* fluorite calcium difluoride, Ca 2p core level, reference: calcium, in space group 225: DFT-r2SCAN BE relative to the VBM 343.31 eV, binding energy shift ΔE<sub>B</sub> -2.89 eV, initial-state contribution to the core-level shift -6.75 eV, final-state contribution to the CLS 3.87 eV
* monoclinic CuCrHfS<sub>4</sub> [Cm], T = 300 K: DFT-r2SCAN median speed of the phonons responsible for heat conduction along the hardest heat-flow direction 1.8 km s⁻¹, median heat-carrier lifetime in the least thermally conductive direction 62 ps
* orthorhombic Pt<sub>2</sub>SnSb [Pmma]: DFT-r2SCAN Pt 5d PDOS at E<sub>F</sub> (states/eV/Pt atom) 0.30, Sn 5s PDOS at E<sub>F</sub> (states/eV/Sn atom) 0.11, Sn 5p PDOS at E<sub>F</sub> (states/eV/Sn atom) 0.39, Sb 5s PDOS at E<sub>F</sub> (states/eV/Sb atom) 0.090, Sb 5p PDOS at E<sub>F</sub> (states/eV/Sb atom) 0.38
* orthorhombic MgRhP [Pnma]: DFT-r2SCAN V<sub>zz</sub> at the Mg nucleus -0.58 ×10²¹ V/m², EFG asymmetry parameter η at the Mg site 0.52, absolute value of the nuclear quadrupole coupling constant of magnesium 2.79 MHz, highest Mg NQR frequency 0.798 MHz, V<sub>zz</sub> at the Rh nucleus 6.94 ×10²¹ V/m², EFG asymmetry parameter η at the Rh site 0.48
* orthorhombic BePb<sub>2</sub>S<sub>3</sub> [Immm]: optPBE-vdW (remark: doubtful: it includes the strain energy of another functional's geometry) heat of formation -0.5 eV atom⁻¹
* hexagonal UNiGa [P-62m], (0001) facet, U<sub>3</sub>Ni termination above Ni<sub>2</sub>Ga<sub>3</sub>: DFT-r2SCAN work function φ 3.2 eV
* rhombohedral SrPtCuZn [R3m], under uniaxial strain of +2.4% in the [1-100] direction, other dimensions fixed: DFT-PBEsol lowest zone-center optical phonon frequency (negative if imaginary) 64.36 cm⁻¹
* rhombohedral ZrMn<sub>2</sub> [R-3m]: DFT-r2SCAN unscreened Drude plasma frequency ħω_p 3.31 eV, lowest bulk plasmon energy 15.87 eV, absorptance averaged over the solar spectrum in the opaque limit 43 %, luminous transmittance T<sub>lum</sub> for a 10 nm thin film 22 %, hyperbolic spectral bandwidth Δ(ħω) 0.00 eV, average interband dielectric loss factor ε″ over the 800–2500 nm band 36
* tetragonal CaY<sub>2</sub>Al [P4/mmm]: DFT-r2SCAN average Ca Bader charge 1.05 e, average Y Bader charge 0.45 e, average Al Bader charge -1.95 e
* TaC(100) on TiSi<sub>2</sub>(010) (Cmcm): r²SCAN+rVV10 work of separation 2.59 J m-2, shortest distance across the interface 1.94 angstrom, Φ(TaC) − Φ(TiSi<sub>2</sub>) -0.196 eV
* cubic Fe<sub>5</sub>Rh<sub>3</sub> [Im-3m]: DFT-r2SCAN net magnetic moment μ 2.3 μB/atom
* monoclinic BiCuGe<sub>2</sub>S<sub>6</sub> [C2/c]: r²SCAN shifted to the HSE06 gap long-wavelength refractive index 2.85, high-frequency dielectric constant 8.12, refractive index at a wavelength of 589 nm 3.58, long-wavelength Δn 0.108, double refraction for 589 nm light 0.287, absorption threshold for vertical transitions at α = 1 μm⁻¹ 2.08 eV
* Mg5MnSb4 [P3m1]: r²SCAN+rVV10 and PBEsol+U highest longitudinal piezoelectric constant e 0.15 C/m², maximum longitudinal piezoelectric coefficient d<sub>33</sub>* 4.1 pC/N, maximum shear piezoelectric charge constant 7.4 pC/N, hydrostatic charge coefficient d<sub>h</sub> (absolute value) 0.5 pC/N, largest longitudinal open-circuit electric field per unit uniaxial stress 17.6 mV m/N, largest squared electromechanical coupling coefficient for thickness vibration 0.1 %
* Y2ScIn3 [P4/mmm]: DFT-r2SCAN V<sub>zz</sub> at the Y nucleus -0.45 ×10²¹ V/m², EFG asymmetry parameter η at the Y site 0.00, V<sub>zz</sub> at the Sc nucleus 0.21 ×10²¹ V/m², EFG asymmetry parameter η at the Sc site 0.00, absolute value of the nuclear quadrupole coupling constant of scandium 1.14 MHz, highest Sc NQR frequency 0.243 MHz
* monoclinic NbSn<sub>2</sub>S<sub>6</sub> [C2/m]: HSE06+D3(BJ) (remark: doubtful: it includes the strain energy of another functional's geometry) heat of formation -0.7 eV atom⁻¹
* tetragonal Hf<sub>3</sub>FeNi<sub>2</sub> [P4/mmm]: PBEsol+DMFT largest persistent d-electron local moment in the paramagnet 0.319 μ_B, maximum short-time (τ = 0) d-shell moment 1.670 μ_B, mass enhancement m*/m 1.260